First-principles data

- V3W5 (Im-3m), Nb substituting for W (next to 6 V and 2 W), 1 in 20: MS0 electronic density of states near the Fermi level (within about 0.4 eV) 0.682 states/eV per atom
- Mg2B (C2/m): LDA electronic density of states near the Fermi level (within about 0.4 eV) 0.314 states/eV per atom
- Pt3Sr (R-3m): r2SCAN electronic density of states near the Fermi level (within about 0.4 eV) 0.545 states/eV per atom
- Ti5Ge3 (P63/mcm): rev-vdW-DF2 electronic density of states near the Fermi level (within about 0.4 eV) 0.745 states/eV per atom
- GaNiZr4 (P4/mcc), at 12 GPa: HSE06 electronic density of states near the Fermi level (within about 0.4 eV) 0.786 states/eV per atom
- Pt5CrP (P4/mmm), spins alternating (110) planes: LDA electronic density of states near the Fermi level (within about 0.4 eV) 0.779 states/eV per atom, largest atomic spin magnetic moment 2.871 Bohr magnetons
- MoCrNa2O4 (P2/m), Sb_Mo, 1 in 4: PBEsol (remark: doubtful: two programs disagree under PBEsol) electronic density of states near the Fermi level (within about 0.4 eV) 0.118 states/eV per atom, spin polarization P close to the Fermi level 31.75 %, total spin magnetic moment of the cell 15 Bohr magnetons
- Ga2Mo3VC2 (P3m1), neutral Mo_V, 32-atom cell: PBEsol electronic density of states near the Fermi level (within about 0.4 eV) 0.591 states/eV per atom
- Cu2TiO4 (Fd-3m), on the lattice of Fe2TiO4: optB88-vdW (remark: doubtful: the run may have ended in a false, metastable or unconverged electronic or spin state) electronic density of states near the Fermi level (within about 0.4 eV) 1.006 states/eV per atom, largest atomic spin magnetic moment 0.002 Bohr magnetons
- D019 titanium trialuminide: r2SCAN electronic density of states near the Fermi level (within about 0.4 eV) 0.529 states/eV per atom, Γ-point frequency of the computational cell's topmost phonon branch 365.5 cm⁻¹
- 4Hb-TaS2 (P63/mmc): r2SCAN electronic density of states near the Fermi level (within about 0.4 eV) 0.510 states/eV per atom
- In4B3Sb3As4 (R3m): MS1 electronic density of states near the Fermi level (within about 0.4 eV) 0.294 states/eV per atom